First-principles data

With r2SCAN meta-GGA, we obtain for TiAl3 in P4/mmm (remark: doubtful) a mean Fermi velocity of 3.995 10⁵ m/s.
With r2SCAN meta-GGA, we obtain for NbNSe in Pmmn a formation energy of -1.0 eV/atom.
With r2SCAN+rVV10, we obtain for LuYC2Br2 in Cm a least plasma energy over polarisations of 0.37 eV, a share of sunlight that a flat surface absorbs of 54 %, a plasmonic quality −ε1/ε2 at 633 nm of 0.00 and a reflectance at 633 nm of 35 %.
Calculations on VO2F in Cc with r2SCAN+rVV10 yield a density of 3.66 g/cm³ and a cohesive energy of 5.55 eV/atom.
With r2SCAN meta-GGA, we obtain for tetragonal CsLaS6 (cesium lanthanum sulfide) in P4/nbm a density of 3.61 g/cm³, an energy above competing phases of 66 meV/atom and a cohesive energy of 3.87 eV/atom.
Calculations on β-antimony tetroxide in C2/c with r2SCAN+rVV10 yield a static dielectric constant of 20. Experimentally, SbO2 (Pna21) has a static permittivity of 10.1 (at about 2 MHz).
With VASP (PBEsol), we obtain for boron-doped diamond (C) with [B] = 10^20.1 cm⁻³ grown at 1700 °C (remark: an upper limit) a log10 of the compensating charge per cm³ of 12.
Calculations on orthorhombic Tm3Ga2Ge3 (thulium gallium germanide) in Cmcm with r2SCAN meta-GGA yield a formation energy of -0.8 eV/atom.